Computed values

Task: estimate the Eliashberg theory (on r²SCAN's linear response, with PBEsol's spin-orbit correction) result for PtIrTe3 in No. 166.
Answer: Sommerfeld coefficient γ (r2SCAN, SOC-corrected where applicable) 9.81 mJ/(mol K²), r2SCAN superconducting critical temperature from the anisotropic Eliashberg equations with any spin–orbit coupling (SOC) correction applied 1.7 K, r2SCAN electron-phonon coupling constant λ including any spin-orbit correction 0.59, isotropic Eliashberg Tc (r2SCAN, SOC-corrected where applicable) 1.4 K, intrinsic London penetration depth from r²SCAN, with any correction for spin-orbit coupling 64 nm and r2SCAN superconducting coherence length in the clean limit, including any spin-orbit correction 308 nm

Q: What does r²SCAN with the coupling to phonons give for Sc3ZrN3 in No. 12 (spin-orbit: if heavy)?
A: The Sommerfeld coefficient γ (r2SCAN, SOC-corrected where applicable) is 9.35 mJ/(mol K²).

Task: estimate the r²SCAN with the coupling to phonons result for Ni3Si4 in No. 166.
Answer: Sommerfeld coefficient γ (r2SCAN, SOC-corrected where applicable) 7.07 mJ/(mol K²)

Q: What does r²SCAN with the coupling to phonons give for La3NiGa10 in No. 47?
A: The Sommerfeld coefficient γ (r2SCAN, SOC-corrected where applicable) is 14.21 mJ/(mol K²).